DFT results

HSE06+D3 run on Ga₈Se₅S₃ (space group P3m1) finished: calculated bandgap energy = 2.1 eV
r²SCAN+SOC run on Sn₂AuCuLa (space group I4̄m2), using the LaCuAuGe₂ cell parameters finished: calculated bandgap energy = 0.0 eV
DFT (r2SCAN) run on In₂Ca₅ (space group R3̄m) finished: calculated bandgap energy = 0.0 eV
hybrid DFT (HSE06) run on PbAlO(BO3) (space group Pnma) finished: calculated bandgap energy = 4.0 eV
HISS run on (100)-oriented TiZr₅C₆ surface (space group C2/m), 13.8 Å thick film finished: calculated bandgap energy = 0.0 eV
hybrid DFT (HSE06) run on MgSn18S41 (space group P1) finished: calculated bandgap energy = 1.7 eV
DFT (r2SCAN) run on InZnGd (space group P6₃/mmc) finished: calculated bandgap energy = 0.0 eV
rev-vdW-DF2 run on Cu₄PtRh (space group P4/mmm) finished: calculated bandgap energy = 0.0 eV
DD-RSH-CAM run on LiTaIrIn (space group F-43m) finished: calculated bandgap energy = 1.3 eV
hybrid DFT (HSE06) run on Ru₂BaXe₅F₂₂ (space group Fmmm) finished: calculated bandgap energy = 3.4 eV
DD-r²SCANH run on Zn₂HgCd₂Se₅ (space group R3m) finished: calculated bandgap energy = 1.3 eV
HLE16 run on Sr₄SiGeO₈ (space group F222), +2.25% [100]/[001] shear strain finished: calculated bandgap energy = 5.4 eV